Compound  Symmetry  Theory  Result
HfGeSe3  Pnma  r2SCAN+rVV10  average Hf Bader charge 2.08 e; average Ge Bader charge 0.72 e; average Se Bader charge -0.93 e
ScTiIr2  P4/mmm  r2SCAN meta-GGA  average Sc Bader charge 1.62 e; average Ti Bader charge 1.57 e; average Ir Bader charge -1.59 e
La2Ni3Zn2  C2/m  r2SCAN meta-GGA  average La Bader charge 1.28 e; average Ni Bader charge -0.72 e; average Zn Bader charge -0.20 e
wurtzite-stannite Cu2CdSiSe4  -  r2SCAN meta-GGA  average Cu Bader charge 0.42 e; average Cd Bader charge 0.82 e; average Si Bader charge 2.11 e; average Se Bader charge -0.94 e
silver fluosilicate  C2/m  r2SCAN meta-GGA  average Ag Bader charge 0.83 e; average Si Bader charge 3.41 e; average F Bader charge -0.85 e
HfPtZn2  F-43m  r2SCAN meta-GGA  average Hf Bader charge 1.66 e; average Pt Bader charge -1.74 e; average Zn Bader charge 0.04 e
Nb2PdTe5  C2/m  r2SCAN+rVV10  average Pd Bader charge -0.17 e; average Nb Bader charge 1.21 e; average Te Bader charge -0.45 e
B2P2N2Br4Cl6  Cmce  r2SCAN+rVV10  average B Bader charge 1.96 e; average P Bader charge 3.15 e; average N Bader charge -2.19 e; average Br Bader charge -0.59 e; average Cl Bader charge -0.58 e
Ba8PtAu3  C222  r2SCAN meta-GGA  average Ba Bader charge 0.86 e; average Pt Bader charge -1.89 e; average Au Bader charge -1.67 e
Ba3RuO6  C2/m  r2SCAN meta-GGA  average Ba Bader charge 1.57 e; average Ru Bader charge 2.27 e; average O Bader charge -1.16 e
Fe4Rh  I4/m  r2SCAN meta-GGA  average Fe Bader charge 0.19 e; average Rh Bader charge -0.77 e
Rh18Zn11B8  P4/mbm  r2SCAN meta-GGA  average Rh Bader charge -0.38 e; average Zn Bader charge 0.53 e; average B Bader charge 0.12 e